compound, symmetry, theory, result
CrSrKO4, "Pnma, no. 62", r2SCAN+U shifted to the HSE06 gap, "zero-frequency electronic refractive index 1.87; high-frequency dielectric constant 3.50; refractive index at a wavelength of 589 nm 1.96; static electronic birefringence 0.013; birefringence value (Δn) at λ = 589 nm 0.060; E_onset (direct absorption, α = 1/μm) 2.24 eV"
NbIBrCl2, "Immm, no. 71", r2SCAN+rVV10 shifted to the HSE06 gap, "zero-frequency electronic refractive index 2.39; high-frequency dielectric constant 5.70; refractive index at a wavelength of 589 nm 2.67; static electronic birefringence 0.212; birefringence value (Δn) at λ = 589 nm 0.357; E_onset (direct absorption, α = 1/μm) 2.36 eV"
CaMnTeO6, P-31c, r2SCAN+U shifted to the HSE06 gap, zero-frequency electronic refractive index 2.01; high-frequency dielectric constant 4.02; refractive index at a wavelength of 589 nm 2.07; static electronic birefringence 0.151; birefringence value (Δn) at λ = 589 nm 0.174; Abbe coefficient 23
CoU2F10·8H2O, "P2_1/c, no. 14", r2SCAN+U+rVV10 shifted to the HSE06 gap, zero-frequency electronic refractive index 1.53; high-frequency dielectric constant 2.33; refractive index at a wavelength of 589 nm 1.54; static electronic birefringence 0.014; birefringence value (Δn) at λ = 589 nm 0.015; Abbe coefficient 66
Cd4OS3, "Pmn2_1, no. 31", r2SCAN shifted to the HSE06 gap, "zero-frequency electronic refractive index 2.29; high-frequency dielectric constant 5.25; refractive index at a wavelength of 589 nm 2.52; static electronic birefringence 0.024; birefringence value (Δn) at λ = 589 nm 0.094; E_onset (direct absorption, α = 1/μm) 1.83 eV"
SrSb2O4, "C2/m, no. 12", r2SCAN+rVV10 shifted to the HSE06 gap, zero-frequency electronic refractive index 2.01; high-frequency dielectric constant 4.04; refractive index at a wavelength of 589 nm 2.08; static electronic birefringence 0.125; birefringence value (Δn) at λ = 589 nm 0.147; Abbe coefficient 21
NbSr2TlO6, "P2_1/c, no. 14", r2SCAN shifted to the HSE06 gap, zero-frequency electronic refractive index 2.14; high-frequency dielectric constant 4.58; refractive index at a wavelength of 589 nm 2.21; static electronic birefringence 0.010; birefringence value (Δn) at λ = 589 nm 0.012; Abbe coefficient 21
C16H14OS, Pc, r2SCAN+rVV10 shifted to the HSE06 gap, zero-frequency electronic refractive index 1.84; high-frequency dielectric constant 3.39; refractive index at a wavelength of 589 nm 1.90; static electronic birefringence 0.340; birefringence value (Δn) at λ = 589 nm 0.391; Abbe coefficient 19
C9H13N3O4, P-1, r2SCAN+rVV10 shifted to the HSE06 gap, zero-frequency electronic refractive index 1.68; high-frequency dielectric constant 2.81; refractive index at a wavelength of 589 nm 1.71; static electronic birefringence 0.304; birefringence value (Δn) at λ = 589 nm 0.329; Abbe coefficient 30
Tl2RbBr3, "Immm, no. 71", r2SCAN shifted to the HSE06 gap + spin-orbit coupling, zero-frequency electronic refractive index 2.02; high-frequency dielectric constant 4.07; refractive index at a wavelength of 589 nm 2.12; static electronic birefringence 0.032; birefringence value (Δn) at λ = 589 nm 0.053; Abbe coefficient 13
Rb4Np3PuO12, Fmmm, r2SCAN shifted to the HSE06 gap, "zero-frequency electronic refractive index 2.20; high-frequency dielectric constant 4.82; refractive index at a wavelength of 589 nm 2.41; static electronic birefringence 0.072; birefringence value (Δn) at λ = 589 nm 0.232; E_onset (direct absorption, α = 1/μm) 2.36 eV"
Zn2Sn2As3P, C2, r2SCAN+rVV10 shifted to the HSE06 gap, "zero-frequency electronic refractive index 3.42; high-frequency dielectric constant 11.7; refractive index at a wavelength of 589 nm 4.14; static electronic birefringence 0.060; birefringence value (Δn) at λ = 589 nm 0.128; E_onset (direct absorption, α = 1/μm) 1.05 eV"
U2PaO8, "Pmma, no. 51", r2SCAN shifted to the HSE06 gap, "zero-frequency electronic refractive index 2.14; high-frequency dielectric constant 4.58; refractive index at a wavelength of 589 nm 2.23; static electronic birefringence 0.176; birefringence value (Δn) at λ = 589 nm 0.190; E_onset (direct absorption, α = 1/μm) 2.57 eV"
ThPbTe3, "P2_1/m, no. 11", r2SCAN+rVV10 shifted to the HSE06 gap, "zero-frequency electronic refractive index 3.63; high-frequency dielectric constant 13.2; refractive index at a wavelength of 589 nm 4.76; static electronic birefringence 0.245; birefringence value (Δn) at λ = 589 nm 0.397; E_onset (direct absorption, α = 1/μm) 1.29 eV"
MnGdCsSe3, "Cmcm, no. 63", r2SCAN+rVV10 shifted to the HSE06 gap, zero-frequency electronic refractive index 2.26; high-frequency dielectric constant 5.12; refractive index at a wavelength of 589 nm 2.40; static electronic birefringence 0.171; birefringence value (Δn) at λ = 589 nm 0.242; Abbe coefficient 11
TiGa5Y3O14, "P321, no. 150", r2SCAN shifted to the HSE06 gap, zero-frequency electronic refractive index 1.91; high-frequency dielectric constant 3.65; refractive index at a wavelength of 589 nm 1.94; static electronic birefringence 0.065; birefringence value (Δn) at λ = 589 nm 0.072; Abbe coefficient 40